lithium sulfide (Li2S) in P42/mnm, no. 136; r2SCAN; unit cell volume (Z = 2): 108.8 Å³
Ta7Nb5Cr4 in P-43m, no. 215; PET-OMat-S (machine-learned potential); unit cell volume: 265.6 Å³; number of formula units Z: 1; volume per atom: 16.60 Å³
CaRh3Ge7 in R-3c, no. 167; r2SCAN+rVV10; unit cell volume (hexagonal axes): 1100 Å³; number of atoms in the cell: 66; volume per atom: 16.67 Å³
Ga4O5 in C2/c, no. 15; r2SCAN; unit cell volume: 855.4 Å³; number of atoms in the cell: 72
CdBe4S2Se3 in Imm2, no. 44; r2SCAN+rVV10; unit cell volume: 356.5 Å³; number of formula units Z: 2
RuZr3N4 in I4/mmm, no. 139; PBE; unit cell volume: 186.8 Å³; number of atoms in the cell: 16
CuMg4O5 in P-1; r2SCAN+U; unit cell volume (Z = 1): 93.50 Å³
silica sodalite (SiO2) in Im-3m, no. 229; PBE; unit cell volume: 730.8 Å³; number of atoms in the cell: 36
La2Pd5Pt in Pbam, no. 55; r2SCAN; unit cell volume (16 atoms): 297.3 Å³; volume per atom: 18.58 Å³
Li2CuVO4 in Pc; r2SCAN+U; unit cell volume: 173.0 Å³; number of atoms in the cell: 16
LiOsAlSi in F-43m, no. 216; PBE; unit cell volume: 210.1 Å³; number of formula units Z: 4
MgRh6B4 in P-6m2; r2SCAN; unit cell volume (Z = 1): 122.9 Å³
V8Pd in I4/mmm, no. 139; PBEsol; unit cell volume (18 atoms): 235.6 Å³; volume per atom: 13.09 Å³
SrZnRuO4 in I4mm, no. 107; r2SCAN; unit cell volume (Z = 2): 175.8 Å³
Ti4Co2CuIn4 in P2/m; SevenNet-l3i5 (machine-learned potential); unit cell volume (11 atoms): 192.6 Å³
ZrTiMo2Si4 in Pmm2; PBE; unit cell volume: 126.2 Å³; number of formula units Z: 1
YSc5Ni2 in Cmcm; r2SCAN; unit cell volume (Z = 4): 701.1 Å³
c-silicon; revPBE; unit cell volume (8 atoms): 166.2 Å³
MgZr2Sn in I4/mmm, no. 139; MACE-MPA-0 (machine-learned potential); unit cell volume (Z = 2): 173.4 Å³; volume per atom: 21.67 Å³
NaSiSe2 in P-1, no. 2; r2SCAN+rVV10; unit cell volume: 416.6 Å³; number of formula units Z: 4
Ni2(TeO3)Cl2 in P21/m, no. 11; r2SCAN+U+rVV10; unit cell volume (16 atoms): 257.6 Å³
ScMgCd14 in P4/mmm, no. 123; r2SCAN; unit cell volume: 342.9 Å³; number of formula units Z: 1; volume per atom: 21.43 Å³
InGa4AsSb4 in R3m, no. 160; AM05; unit cell volume (hexagonal axes): 878.0 Å³; number of atoms in the cell: 30
CdSnHg2Se4 in Pmn21, no. 31; PBEsol; unit cell volume (Z = 2): 487.3 Å³
BaScGeH in P-6m2, no. 187; PBEsol; unit cell volume (Z = 1): 87.42 Å³
Ca3MgSe4 in P4/mmm, no. 123; r2SCAN+rVV10; unit cell volume: 196.2 Å³; number of formula units Z: 1
Ti2Ni3 in C2/m, no. 12; r2SCAN; unit cell volume (10 atoms): 125.3 Å³; volume per atom: 12.53 Å³
LiBi2NbO6 in R3, no. 146; MACE-MPA-0 (machine-learned potential); unit cell volume (hexagonal axes, Z = 3): 425.6 Å³
NiRhTeO6 in P42nm, no. 102; r2SCAN; unit cell volume: 191.2 Å³; number of atoms in the cell: 18
YMn4Pd3O12 in Im-3, no. 204; PBE+U; unit cell volume (Z = 2): 426.4 Å³
Hf2NbN2 in R-3m; OFR2; unit cell volume (hexagonal axes, 15 atoms): 199.2 Å³
Ag8Zn2In in C2/m, no. 12; r2SCAN; unit cell volume: 376.4 Å³; number of formula units Z: 2